| Crystal | Symmetry | System | Functional | Remark | Result |
|---|---|---|---|---|---|
| AuPuO5 | P-1 | - | r2SCAN | - | magnitude of ms(Pu) with SOC 1.11 μB |
| CuGaGe2P4 | No. 121 | - | HSE06 | - | theoretical VBM–CBM gap 0.73 eV |
| Bi2MgZr6 | No. 189 | - | r2SCAN | - | EFG tensor eigenvalue Vzz for Mg -0.55 ×10²¹ V/m²; asymmetry parameter η of the Mg EFG tensor 0.00; magnitude of the Mg quadrupole coupling constant 2.65 MHz; highest-frequency Mg NQR line 0.794 MHz; EFG tensor eigenvalue Vzz for Bi 12.5 ×10²¹ V/m²; asymmetry parameter η of the Bi EFG tensor 0.00 |
| double perovskite Ca3O6Te | - | (10-1) surface plane | r2SCAN | - | γ_surf 1.41 J/m^2 |
| CoSi2TiY2 | No. 115 | - | r2SCAN | - | spin polarisation of the electronic states near the Fermi level -10.05 %; maximum atom-resolved spin moment 1.343 μB |
| amorphous Hf57Si43 oxynitride with 12% N | - | - | r2SCAN+rVV10 | a learned potential made the glass | Cahill-Watson-Pohl minimum thermal conductivity at T = 300 K 0.94 W/(m·K); high-temperature amorphous limit of thermal conductivity (Cahill–Pohl) 1.0 W/(m·K); longitudinal elastic wave speed 4.85 km/s; vT 2.68 km/s |
| B2MgO4 | No. 15 | - | G0W0@r2SCAN, before the exciton | - | one-shot GW bandgap before subtracting the exciton binding energy 10.48 eV |
| NPtY3 | No. 63 | - | r2SCAN | - | total ms (with SOC) 0.31 μB per formula unit |
| Co5Sc | No. 216 | - | r2SCAN | - | lightness in the CIE L*a*b* color space 82; CIE a* 3; CIELAB yellow-blue coordinate b* 0.00; chroma (C*ab) 3 |
| MgTlCl3 | Pm-3m | - | DSH | - | theoretical VBM–CBM gap 6.43 eV |
| NSc3Si | No. 127 | - | r2SCAN | - | heat of formation -1.27 eV atom⁻¹ |
| CaAg4Al8 | I4/mmm | - | r2SCAN | - | volume-normalised absorption cross-section of a small spherical particle in water over 400–700 nm 8.2 μm²/μm³; volume-normalised absorption cross-section of a small spherical particle in water over 700–1350 nm 3.2 μm²/μm³ |
| Fe2NiV | No. 166 | - | PBEsol+DMFT | - | largest long-lived d-shell local moment in the paramagnetic state 1.554 μB; instantaneous d-shell moment (maximum over sites) 2.270 μB; m*/m_band 3.070 |
| As2FeLa2O2Ru | No. 115 | - | r2SCAN + spin-orbit coupling | - | magnetocrystalline anisotropy constant -0.38 MJ/m³; MCA energy -0.35 meV per magnetic atom |
| In2S2Te2Zn | No. 1 | hole-type charge carriers | r2SCAN + spin-orbit coupling | - | highest power factor normalised by the relaxation time at 300 K 5.9 ×10¹⁰ W/(m K² s); highest power factor normalised by the relaxation time at 600 K 16 ×10¹⁰ W/(m K² s); highest power factor normalised by the relaxation time at 900 K 28 ×10¹⁰ W/(m K² s) |
| Mo3Pt2 | No. 194 | - | r2SCAN | doubtful: it includes the strain energy of another functional's geometry | heat of formation 0.51 eV atom⁻¹ |